Compound	Symmetry	Functional	Result
Ti2RhIr	Cmmm	r²SCAN	Im ε_inter at ħω = 3 eV 23; Im ε_inter at ħω = 5 eV 13
orthorhombic La3Pd	Pnma	r²SCAN	Im ε_inter at ħω = 0.5 eV 104; Im ε_inter at ħω = 0.75 eV 70; Im ε_inter at ħω = 1 eV 50; Im ε_inter at ħω = 1.25 eV 40; Im ε_inter at ħω = 1.5 eV 31; Im ε_inter at ħω = 2 eV 17